Simulation summary

Sn₂SeO₃ [R-3m, #166] by r2SCAN+D3(BJ) → volume of the unit cell (hexagonal axes) 607.4 Å³, number of formula units Z 6
Nb₂WSe₆ [C2/m, #12] by rVV10 → unit cell volume 406.9 Å³, number of formula units Z 2
CuPSe [Pmn21] by DFT-PBEsol → conventional cell volume 102.0 Å³, number of atoms in the cell 6
Ag₂Te (silver telluride) [I4/mmm, #139] by MACE-MPA-0 (machine-learned potential) → conventional cell volume 152.2 Å³, number of formula units Z 2